Computed values

MgSe2 (R-3m), +3.6% biaxial strain in the (0001) plane by SCAN → theoretical band gap 0.5 eV